DFT results

tetragonal V$_{5}$Cr$_{4}$Ni (P4/mmm) by r2SCAN -> reflectivity (450 nm) 58 %, reflectivity (550 nm) 55 %, reflectivity (633 nm) 51 %, reflectivity (650 nm) 50 %
hexagonal Ca$_{3}$NiAl$_{3}$Si$_{2}$ (P-62m) by r2SCAN -> reflectivity (450 nm) 49 %, reflectivity (550 nm) 57 %, reflectivity (633 nm) 55 %, reflectivity (650 nm) 53 %
Pd4AuB (C2/c) by r2SCAN -> reflectivity (450 nm) 52 %, reflectivity (550 nm) 58 %, reflectivity (633 nm) 61 %, reflectivity (650 nm) 61 %
cubic ScMgZrZn (F-43m) by r2SCAN -> reflectivity (450 nm) 54 %, reflectivity (550 nm) 48 %, reflectivity (633 nm) 52 %, reflectivity (650 nm) 53 %
Er3Ir3Ga8 (Immm) by r2SCAN -> reflectivity (450 nm) 48 %, reflectivity (550 nm) 51 %, reflectivity (633 nm) 49 %, reflectivity (650 nm) 49 %
monoclinic NiGa (C2/m) by r2SCAN -> reflectivity (450 nm) 42 %, reflectivity (550 nm) 47 %, reflectivity (633 nm) 55 %, reflectivity (650 nm) 56 %
trigonal Ti$_{4}$Ge$_{2}$CN (P-3m1) by r2SCAN -> reflectivity (450 nm) 47 %, reflectivity (550 nm) 51 %, reflectivity (633 nm) 50 %, reflectivity (650 nm) 50 %
MgRh4 (I4/m) by r2SCAN -> reflectivity (450 nm) 71 %, reflectivity (550 nm) 73 %, reflectivity (633 nm) 74 %, reflectivity (650 nm) 74 %
tetragonal LaAgSn$_{2}$ (P4/nmm) by r2SCAN -> reflectivity (450 nm) 48 %, reflectivity (550 nm) 50 %, reflectivity (633 nm) 52 %, reflectivity (650 nm) 54 %
Ti2RhN (R-3m) by r2SCAN -> reflectivity (450 nm) 53 %, reflectivity (550 nm) 55 %, reflectivity (633 nm) 57 %, reflectivity (650 nm) 58 %
hexagonal MgPdAu (P6$_{3}$/mmc) by r2SCAN -> reflectivity (450 nm) 57 %, reflectivity (550 nm) 61 %, reflectivity (633 nm) 64 %, reflectivity (650 nm) 64 %
La2Pt3Cu (Fmmm) by r2SCAN -> reflectivity (450 nm) 52 %, reflectivity (550 nm) 52 %, reflectivity (633 nm) 47 %, reflectivity (650 nm) 46 %
monoclinic RbBi$_{2}$F$_{8}$ (C2/m) by r2SCAN -> reflectivity (450 nm) 6 %, reflectivity (550 nm) 6 %, reflectivity (633 nm) 6 %, reflectivity (650 nm) 5 %
orthorhombic Ca$_{3}$Al$_{8}$ (Immm) by r2SCAN -> reflectivity (450 nm) 62 %, reflectivity (550 nm) 57 %, reflectivity (633 nm) 56 %, reflectivity (650 nm) 57 %
tetragonal Mg$_{2}$Co$_{5}$SiB$_{2}$ (P4/mbm) by r2SCAN -> reflectivity (450 nm) 44 %, reflectivity (550 nm) 49 %, reflectivity (633 nm) 49 %, reflectivity (650 nm) 49 %
cubic Li$_{2}$PdIn (F-43m) by r2SCAN -> reflectivity (450 nm) 50 %, reflectivity (550 nm) 83 %, reflectivity (633 nm) 88 %, reflectivity (650 nm) 89 %